Compound; Space group; System; Theory; Remark; Result
tetragonal CaSnTe2; P4/mmm; -; r2SCAN+rVV10; -; volume per atom 32 Å³/atom
tetragonal ZrFe2B2; I4/mmm; -; r²SCAN; -; "saturation magnetic polarisation J_s 0.86 T; spin polarization ratio at the Fermi level 15 %"
alpha-Si3N4; P31c; neutral N vacancy, site 6c at 0.0 0.69 0.04, N-rich; r²SCAN; -; "unrelaxed formation energy E_f 6.44 eV; total moment difference (final − initial) 1 μB"
orthorhombic Y3Sb2Se; Immm; -; r2SCAN+rVV10; -; bulk modulus B_0 71 GPa
orthorhombic Ta4Nb2V; Cmmm; -; r²SCAN; -; "density of electronic states g(E) within roughly 0.4 eV on either side of the Fermi level 0.916 states/eV per atom; highest Γ-point phonon frequency of the simulation cell 332.1 cm-1; enthalpy of mixing ΔH_mix from the P6/mmm end members Ta4V3 and Ta4Nb3 4.190 meV/atom"
fcc Pd (100)/MAX-phase Ti2AlN (10-10) stack; -; -; r2SCAN+rVV10; -; "separation work 3.56 J m⁻²; shortest film–substrate distance 2.25 Å; contact potential across the interface 1.15 eV"
amorphous GeO2; -; interstitial O; HSE06; "this method failed its lab check; a learned potential made the glass"; "standard deviation of the (+1/0) charge transition level above the VBM across sites 0.13 eV; standard deviation of the (0/-1) charge transition level above the VBM across sites 0.29 eV; standard deviation of the (-1/-2) charge transition level above the VBM across sites 0.34 eV; standard deviation of the (0/-2) charge transition level above the VBM across sites 0.31 eV"